Simulation summary

Calculations on orthorhombic ScNbN$_2$O [Cmmm] with GGA-PBE yield a unit-cell volume of 330.1 Å³, a number of formula units Z of 4 and a volume per atom of 16.51 Å³. With r²SCAN, we obtain for tetragonal La$_3$Ga$_2$Ge$_3$ [I4cm] a volume of the unit cell (32 atoms) of 785.6 Å³ and a volume per atom of 24.55 Å³. With PET-OMat-S (machine-learned potential), we obtain for Mg2Pt5AsP [P4mm] a unit cell volume of 148.8 Å³ and a number of atoms in the cell of 9. With r2SCAN+SOC, we obtain for tetragonal Co$_2$HfSi$_2$ [I4/mmm] a volume of the unit cell of 130.6 Å³ and a number of atoms in the cell of 10. Calculations on orthorhombic Fe$_4$Co$_3$MnB$_4$ [Amm2] with PET-OMat-S (machine-learned potential) yield a unit-cell volume (24 atoms) of 215.4 Å³. Calculations on rhombohedral ordered Hg$_{0.5}$Zn$_{0.5}$Se [R3m] with GGA-PBEsol yield a conventional cell volume (hexagonal axes, 12 atoms) of 306.9 Å³. With PET-MAD-S 1.6 (machine-learned potential), we obtain for tetragonal Sc$_2$GaAlN$_4$ [P4mm] a unit cell volume of 81.19 Å³ and a number of formula units Z of 1. Calculations on tetragonal CsBaCl$_3$ [I4/mcm] with r2SCAN0 yield a unit cell volume of 800.6 Å³ and a number of formula units Z of 4. With SevenNet-l3i5 (machine-learned potential), we obtain for IrAlO4 [Cmmm] a unit cell volume (Z = 2) of 122.1 Å³. Calculations on hexagonal HfRhGe [P$\bar{6}$2m] with SevenNet-0 (machine-learned potential) yield a unit cell volume (9 atoms) of 150.0 Å³. With rev-vdW-DF2, we obtain for cubic FePt [Pm$\bar{3}$m] (remark: not the ground state) a conventional cell volume (2 atoms) of 27.95 Å³. Calculations on orthorhombic MgAl$_2$GeC$_3$ [Pnma] with r²SCAN yield a volume of the conventional unit cell (Z = 4) of 322.8 Å³. With r²SCAN, we obtain for cubic AuZnGa [F$\bar{4}$3m] a unit cell volume of 220.2 Å³ and a number of atoms in the cell of 12. Calculations on Mn3N4 [Pnma] with r²SCAN yield a unit cell volume of 267.4 Å³ and a number of formula units Z of 4. With GGA-PBE, we obtain for half-Heusler HfPdSn [F-43m] a unit cell volume (Z = 4) of 258.0 Å³. With HSE06+D3, we obtain for HfZr3Cl8 [R3m] a cell volume (hexagonal axes) of 773.8 Å³, a number of atoms in the cell of 36 and a volume per atom of 21.50 Å³.